Computed values

Crystal	Symmetry	Method	Remark	Enthalpy of formation [eV atom⁻¹]
Cd2CuMgSe4	I-42m	AM05	doubtful: it includes the strain energy of another functional's geometry	-0.55